Q: What does r2SCAN+rVV10 give for CsMnUS4 (P21/m)?
A: The energy above hull (E_hull) is 51 meV atom⁻¹, the E_coh per atom is 4.66 eV atom⁻¹, the N(EF) is 0.33 per eV per atom, the band-structure Sommerfeld coefficient γ_band is 5.53 mJ/(mol K²), the volumetric mass density is 5.01 g/cm3 and the ΔHf (incl. SOC) is -1.440 eV atom⁻¹.

Q: What does r2SCAN meta-GGA give for CrPdAl2 (P4/mmm, no. 123)?
A: The energy above hull (E_hull) is 77 meV atom⁻¹, the E_coh per atom is 4.19 eV atom⁻¹, the N(EF) is 0.28 per eV per atom, the band-structure Sommerfeld coefficient γ_band is 2.68 mJ/(mol K²) and the volumetric mass density is 6.14 g/cm3.

Q: What does r2SCAN meta-GGA give for LaPdGeSi (Cmcm, no. 63)?
A: The energy above hull (E_hull) is 0.0 meV atom⁻¹, the E_coh per atom is 5.06 eV atom⁻¹, the N(EF) is 0.37 per eV per atom, the band-structure Sommerfeld coefficient γ_band is 3.52 mJ/(mol K²) and the volumetric mass density is 7.06 g/cm3.

Task: estimate the r2SCAN meta-GGA result for SrMnGa3 (I-4m2, no. 119).
Answer: energy above hull (E_hull) 28 meV atom⁻¹, E_coh per atom 3.14 eV atom⁻¹, N(EF) 0.24 per eV per atom, band-structure Sommerfeld coefficient γ_band 2.85 mJ/(mol K²) and volumetric mass density 5.65 g/cm3

Task: estimate the r2SCAN meta-GGA result for Zr8CN2 (C2/m, no. 12).
Answer: energy above hull (E_hull) 80 meV atom⁻¹, E_coh per atom 6.58 eV atom⁻¹, N(EF) 0.42 per eV per atom, band-structure Sommerfeld coefficient γ_band 11.0 mJ/(mol K²) and volumetric mass density 6.45 g/cm3

Q: What does r2SCAN meta-GGA give for V14MoRh (P4/mmm, no. 123)?
A: The energy above hull (E_hull) is 10 meV atom⁻¹, the E_coh per atom is 4.90 eV atom⁻¹, the N(EF) is 1.29 per eV per atom, the band-structure Sommerfeld coefficient γ_band is 48.5 mJ/(mol K²) and the volumetric mass density is 7.08 g/cm3.

Task: estimate the r2SCAN meta-GGA result for CaY3Ag2 (Pmc2_1, no. 26).
Answer: energy above hull (E_hull) 25 meV atom⁻¹, E_coh per atom 3.56 eV atom⁻¹, N(EF) 0.89 per eV per atom, band-structure Sommerfeld coefficient γ_band 12.60 mJ/(mol K²) and volumetric mass density 5.19 g/cm3

Task: estimate the r2SCAN meta-GGA result for SrPdAgSi2 (I-4m2, no. 119).
Answer: energy above hull (E_hull) 33 meV atom⁻¹, E_coh per atom 4.13 eV atom⁻¹, N(EF) 0.40 per eV per atom, band-structure Sommerfeld coefficient γ_band 4.65 mJ/(mol K²) and volumetric mass density 6.19 g/cm3

Q: What does r2SCAN meta-GGA give for YNi2Ge3 (I4/mmm, no. 139)?
A: The energy above hull (E_hull) is 12 meV atom⁻¹, the E_coh per atom is 4.76 eV atom⁻¹, the N(EF) is 0.48 per eV per atom, the band-structure Sommerfeld coefficient γ_band is 6.84 mJ/(mol K²) and the volumetric mass density is 7.18 g/cm3.

Q: What does r2SCAN meta-GGA give for NiPdS2 (P-4m2)?
A: The energy above hull (E_hull) is 42 meV atom⁻¹, the E_coh per atom is 4.11 eV atom⁻¹, the N(EF) is 0.12 per eV per atom, the band-structure Sommerfeld coefficient γ_band is 1.16 mJ/(mol K²) and the volumetric mass density is 5.55 g/cm3.

Q: What does r2SCAN meta-GGA give for ScFe4B (P6/mmm, no. 191)?
A: The energy above hull (E_hull) is 87 meV atom⁻¹, the E_coh per atom is 4.99 eV atom⁻¹, the N(EF) is 0.38 per eV per atom, the band-structure Sommerfeld coefficient γ_band is 5.34 mJ/(mol K²) and the volumetric mass density is 6.26 g/cm3.

Task: estimate the r2SCAN meta-GGA result for RuPdGaAl (Pmmm, no. 47).
Answer: energy above hull (E_hull) 26 meV atom⁻¹, E_coh per atom 4.91 eV atom⁻¹, N(EF) 0.27 per eV per atom, band-structure Sommerfeld coefficient γ_band 2.56 mJ/(mol K²) and volumetric mass density 9.23 g/cm3

Task: estimate the r2SCAN meta-GGA result for Pr8CoGa3 (P6_3mc, no. 186).
Answer: energy above hull (E_hull) 0.0 meV atom⁻¹, N(EF) 0.28 per eV per atom, band-structure Sommerfeld coefficient γ_band 8.0 mJ/(mol K²), volumetric mass density 6.78 g/cm3 and total moment (4f moments not included) 0.07 μB per formula unit

Q: What does r2SCAN meta-GGA give for WFeP (P2_1/m, no. 11)?
A: The energy above hull (E_hull) is 46 meV atom⁻¹, the E_coh per atom is 5.60 eV atom⁻¹, the N(EF) is 0.64 per eV per atom, the band-structure Sommerfeld coefficient γ_band is 4.50 mJ/(mol K²), the volumetric mass density is 12.53 g/cm3 and the ΔHf (incl. SOC) is -0.244 eV atom⁻¹.

Task: estimate the r2SCAN meta-GGA result for Mg4Rh2Bi5 (P2/m, no. 10).
Answer: energy above hull (E_hull) 94 meV atom⁻¹, E_coh per atom 2.87 eV atom⁻¹, N(EF) 0.38 per eV per atom, band-structure Sommerfeld coefficient γ_band 9.9 mJ/(mol K²), volumetric mass density 8.43 g/cm3 and ΔHf (incl. SOC) -0.200 eV atom⁻¹

Task: estimate the r2SCAN meta-GGA result for Pd8Pt2Ge (C2/m, no. 12).
Answer: energy above hull (E_hull) 36 meV atom⁻¹, E_coh per atom 4.52 eV atom⁻¹, N(EF) 1.15 per eV per atom, band-structure Sommerfeld coefficient γ_band 29.9 mJ/(mol K²), volumetric mass density 13.34 g/cm3 and ΔHf (incl. SOC) -0.151 eV atom⁻¹